crystal & symmetry & case & functional & remark & result \\
\hline
HP3-SiS2 & - & antisite Si on the S sublattice & r2SCAN with HSE06 band edges & further charges may be stable & ZPL energy for hole capture by the -1 charge state 2.60 eV; Franck–Condon shift for hole capture at charge -1 0.40 eV; mean phonon energy ħω for hole capture at q = -1 48 meV; PL band maximum ħω_max for radiative capture of a VBM hole in charge state -1 2.20 eV; full width at half maximum of the emission band at 300 K for hole capture at charge -1 0.38 eV \\
monoclinic NbAlO4 & - & Ti dopant on a Nb site & r2SCAN with HSE06 band edges & - & ZPL energy for electron capture by the 0 charge state 3.74 eV; relaxation energy E_rel (electron capture, initial charge 0) 1.38 eV; ⟨ħω⟩ (e⁻ capture, initial q = 0) 67 meV; Huang–Rhys factor S (lower bound, electron capture, q = 0) 20.5; classical barrier height Eb for radiationless electron capture at defect charge 0 1.00 eV; PL band maximum ħω_max for radiative capture of a CBM electron in charge state 0 2.36 eV \\
MgZn2Te3 & Cc & Te vacancy, site 4a at 0.37 0.24 0.63 & r2SCAN+rVV10 with HSE06 band edges & further charges may be stable & ZPL energy for hole capture by the +1 charge state 1.42 eV; Franck–Condon shift for hole capture at charge +1 1.04 eV; mean phonon energy ħω for hole capture at q = +1 14 meV; lower-bound Huang-Rhys factor for capture of a hole by the defect with charge +1 72.3; classical barrier for nonradiative hole capture in charge state +1 0.03 eV \\
ZnO & - & C dopant on an O site & DD-RSH-CAM & - & ZPL energy for electron capture by the +4 charge state 2.23 eV; classical barrier height Eb for radiationless electron capture at defect charge +4 0.22 eV \\